Computed values

compound & symmetry & case & theory & εs \\
\hline
M'-yttrium tantalate & - & - & r2SCANh & 15.4 \\
ordered Sc0.5Ga0.5N & #156 & at 3 GPa & PBEsol & 12.7 \\
AgZn2InS4 & #121 & - & r2SCAN & 9.2 \\
ordered In0.5GaAl0.5O3 & #15 & - & r2SCAN & 10.3 \\